DFT results

- BaCuZnIn [R3m]: PET-OMAD-S (machine-learned potential) G_H 13.79 GPa, Hill-averaged Young's modulus 37.41 GPa, stiffness matrix element C11 73.91 GPa, stiffness matrix element C12 40.97 GPa, stiffness matrix element C13 25.41 GPa, stiffness matrix element C33 64.30 GPa